DFT results

With r²SCAN+U, we obtain for Mn2O3 (space group #12) a total magnetic moment per formula unit of 0.00 μB.
Calculations on CoY4Si2 (space group #62) with DFT (r2SCAN) yield a magnetic moment of 0.00 μB/formula unit.
Calculations on AlB2-type CrB2 with MS-B86bl (remark: other calculations of this phase find no net moment) yield a total magnetic moment of 1.94 μB per formula unit.
With DFT (LDA), we obtain for Ir5Mn (space group #65) a magnetic moment of 1.71 μB/formula unit.
With DFT (r2SCAN), we obtain for ScCdCuTl2Te4 (space group #156) a net magnetic moment of 0.00 μB per formula unit.
With DFT (r2SCAN), we obtain for KCl (space group P63/mmc) a total spin moment per formula unit of 0.00 μB.
With DFT-PBEsol, we obtain for TaHfGeAs3 (space group #25) a magnetic moment of 0.00 μB per formula unit.
With DFT-PBEsol, we obtain for CoIr9Ru2 (space group #123) (remark: doubtful; other calculations of this phase find no net moment) a net magnetisation of 0.66 μB per formula unit.
Calculations on SnAg5Mg2 (space group #55) with r²SCAN+rVV10 yield a magnetic moment of 0.00 μB/formula unit.
With DFT (r2SCAN), we obtain for GaRhMg (space group #129) a net moment per formula unit of 0.00 μB.
Calculations on Rh4UYB4C2 (space group #65) with hybrid DFT (HSE06) (remark: another spin order may be lower) yield a net magnetic moment of 1.98 μB/formula unit.
Calculations on Y4Sb3Se (space group Cmmm) with DFT (r2SCAN) yield a net moment per formula unit of 0.00 μB.
Calculations on TiLi4O4 (space group #88) with DFT (r2SCAN) yield a net moment per formula unit of 0.00 μB.
With DFT-PBEsol, we obtain for PdNi (space group #99) (remark: another spin order may be lower) a net magnetisation of 0.99 μB per formula unit.
Calculations on UOTe (space group P4/nmm) with r²SCAN+rVV10 yield a total magnetic moment of 2.03 μB/formula unit.
Calculations on RhMnLiAs (space group #216) with DFT (r2SCAN) yield a total magnetic moment of 4.03 μB/formula unit.